Computed values

With DFT (PBE), we obtain for Al₂SeS (Pmn2₁) a unit-cell volume of 204.1 Å³, a number of formula units Z of 2 and a volume per atom of 25.51 Å³.
With HSE12s, we obtain for Sr₂RuGaO₆ (Fm3̄m) (remark: not the ground state) a unit-cell volume (40 atoms) of 464.6 Å³.
Calculations on Pu₂TaRh₉ (P3̄m1) with DFT (PBEsol) yield a unit-cell volume (12 atoms) of 178.8 Å³ and a volume per atom of 14.90 Å³.
Calculations on ErRu₂GaC (Cmcm) with hybrid DFT (HSE06) (remark: doubtful) yield a unit-cell volume of 308.1 Å³ and a number of formula units Z of 4.
With r²SCAN+rVV10, we obtain for GeSbSe₄ (C2/m) a unit-cell volume (Z = 4) of 752.6 Å³.
Calculations on SrGeCO (P3m1) with DFT (LDA) yield a unit-cell volume (4 atoms) of 62.42 Å³.
Calculations on Zn6Hg2S6TeSe (Imm2) with DFT (PBEsol) yield a unit-cell volume of 706.2 Å³ and a number of formula units Z of 2.
Calculations on La6YGa2 (C2/m) with DFT (r2SCAN) yield a unit-cell volume (18 atoms) of 581.8 Å³ and a volume per atom of 32.32 Å³.
With EAM (force field), we obtain for Cu₃Al (Pmm2) (remark: doubtful: it relaxed to a cell whose proportions differ from the given one's by over 8%) a unit-cell volume of 52.43 Å³ and a number of formula units Z of 1.
Calculations on LiInV₂O₆ (P4/mmm) with DFT (PBEsol) yield a unit-cell volume of 104.7 Å³, a number of atoms in the cell of 10 and a volume per atom of 10.47 Å³.
Calculations on Ag5NiSn2 (R3m) with PET-OMat-S (machine-learned potential) yield a unit-cell volume (hexagonal axes, Z = 3) of 440.5 Å³.
Calculations on Sc2SiSe (R-3m) with DFT (PBEsol) yield a unit-cell volume (hexagonal axes) of 237.2 Å³ and a number of atoms in the cell of 12.